First-principles data

According to r2SCAN+rVV10, Ti2VSiP5 [P3m1] has a unit cell volume of 149.6 Å³ and a number of atoms in the cell of 9.